{"formula": "SiTe2", "sg": "I-42d, #122", "xc": "PET-MAD-S 1.6 (machine-learned potential)", "average lattice thermal conductivity at room temperature [W/mK]": 3.229, "κ_lat ⊥ c at room temperature [W/mK]": 2.848, "phonon thermal conductivity along the c-axis at room temperature [W/mK]": 3.990, "isotopically pure lattice thermal conductivity κ_pure at room temperature, averaged over x, y and z [W/mK]": 3.331}
{"formula": "SnSi5C6", "sg": "P3m1, #156", "case": "-0.8% biaxial strain in the (0001) plane", "xc": "PET-OMat-S+D3(BJ) (machine-learned potential)", "average lattice thermal conductivity at room temperature [W/mK]": 151.1, "κ_lat ⊥ c at room temperature [W/mK]": 194.8, "phonon thermal conductivity along the c-axis at room temperature [W/mK]": 63.62, "isotopically pure lattice thermal conductivity κ_pure at room temperature, averaged over x, y and z [W/mK]": 186.8}
{"formula": "Ba2ScAsO6", "sg": "Fm-3m", "xc": "PBEsol", "remark": "doubtful: two programs disagree under PBEsol", "average lattice thermal conductivity at room temperature [W/mK]": 8.496, "isotopically pure lattice thermal conductivity κ_pure at room temperature, averaged over x, y and z [W/mK]": 8.536}
{"formula": "cubic ZnSe", "xc": "PET-OMAD-S (machine-learned potential)", "average lattice thermal conductivity at room temperature [W/mK]": 18.46, "isotopically pure lattice thermal conductivity κ_pure at room temperature, averaged over x, y and z [W/mK]": 19.38, "measured": "thermal conductivity = 18 W/(m K) (300 K, CVD material)"}